Simulation summary

compound & symmetry & method & result \\
\hline
Hf2ZrO6 & P-3m1, #164 & PBE & unit cell volume 99.35 Å³; number of formula units Z 1 \\
Y3PBi2 & P-3m1, #164 & r²SCAN+SOC & unit cell volume 169.4 Å³; number of atoms in the cell 6 \\
Rb2InGaAs2O & Cm & HSE06 & cell volume V 370.1 Å³; number of formula units Z 2; volume per atom 26.44 Å³ \\
ZnAl2SnO6 & Cm, #8 & r²SCAN+rVV10 & cell volume V 1634 Å³; number of atoms in the cell 160 \\
RbMnNpO6 & P312, #149 & r²SCAN & cell volume (9 atoms) 149.9 Å³ \\
Pt4NiAl5 & Cmmm, #65 & HSE06 & conventional cell volume (20 atoms) 278.2 Å³ \\
Ge5C3 & P-43m, #215 & LDA & conventional cell volume 109.7 Å³; number of atoms in the cell 8 \\
In & Im-3m & BLYP & conventional cell volume (2 atoms) 62.90 Å³ \\